Simulation summary

Si, V_Si-C_Si complex; HSE06 (remark: the host may rearrange around v_Si(-2)); binding energy (positive if they attract) (C_Si(0) + v_Si(-2) → C_Si–v_Si(-2)): 0.46 eV
Rb2FeO4 (Pnma); r2SCAN+U; electron density of states mass: 11 m_e; effective density of conduction states at 300 K: 9.2e+20 per cm³; distance to the next conduction band of its spin: 0.00 eV; hole mass: 18 m_e; hole density of states mass: 18 m_e; effective density of valence states at 300 K: 2e+21 per cm³
NaYb(CO3)2 (Pmc21); r2SCAN shifted to the HSE06 gap; onset of direct absorption at 1 per μm: 3.25 eV; theoretical onset above band gap: 0.00 eV; onset of direct absorption at 10 per μm: 3.33 eV; direct absorption at 589 nm: 0.00 per μm; efficiency of an ideal solar cell 0.5 μm thick by direct absorption: 2.5 %
Sr2MnO4 (I4/mmm), -1.2% biaxial strain in the (100) plane; SevenNet-l3i5 (machine-learned potential) (remark: not the ground state); lowest optical phonon at the zone centre (negative if imaginary): 114.6 cm⁻¹